Calculated properties

formula & symmetry & theory & remark & result & lab value \\
\hline
Al8SnO14 & C2/m, monoclinic & r2SCAN & - & calculated density 4.04 g/cm^3; formation energy with respect to competing phases 96 meV/atom; cohesive energy 6.15 eV per atom & - \\
MgGa2SnN4 & I-42m, tetragonal & r2SCAN & - & calculated density 5.58 g/cm^3; formation energy with respect to competing phases 43 meV/atom; cohesive energy 4.24 eV per atom & - \\
IrTeF7 & C2/m & r2SCAN+rVV10 & - & calculated density 5.14 g/cm^3; formation energy with respect to competing phases 84 meV/atom; cohesive energy 3.69 eV per atom & - \\
Th3B2C3 & Cmmm & r2SCAN+rVV10 & - & calculated density 9.98 g/cm^3; cohesive energy 7.38 eV per atom; electronic DOS g(E_F) 0.326 per eV per atom & Th3B2C3 (P2/m): density = 9.94 g/cm³ (from unit cell) \\
amorphous Si0.72La0.28OxNy (N/(N+O) = 0.69) & - & r2SCAN+rVV10 & a learned potential made the glass & mass density (ρ) 4.200 g/cm^3; Young's modulus E 137.187 GPa; average cation coordination number 4.793; average bond distance 2.068 Å; formation energy E_f -1.888 eV per atom & - \\
Zn6Ga & R-3, rhombohedral & r2SCAN & - & calculated density 6.94 g/cm^3 & - \\
Ni2InGaO5 & P-1, triclinic & r2SCAN+U & - & calculated density 6.45 g/cm^3; formation energy with respect to competing phases 36 meV/atom & - \\
amorphous Si0.63Ti0.19Ba0.18O1.82 & - & r2SCAN+rVV10 & a learned potential made the glass & mass density (ρ) 3.155 g/cm^3; Young's modulus E 55.176 GPa; average cation coordination number 4.739; average bond distance 2.003 Å; formation energy E_f -3.103 eV per atom & - \\